Calculated properties

Task: estimate the r²SCAN result for KVTeO5 (P21/c) (nonmagnetic calculation).
Answer: crystal density 3.49 g/cm^3 and cohesive energy per atom 4.71 eV atom⁻¹